First-principles data

| crystal | space group | method | result |
|---|---|---|---|
| tetragonal Ba2SrZn | P4/mmm | r2SCAN meta-GGA | spontaneous magnetization 0.033 T; spin polarization of the density of states at the Fermi level -21 % |
| orthorhombic BaCu(PO4)F | P212121 | r2SCAN meta-GGA | spontaneous magnetization 0.11 T |